DFT results

LiKSe (P4/nmm), +1.5% biaxial strain in the (110) plane / GGA-PBEsol / perpendicular strain ε⊥ along the (110) normal: -0.719 %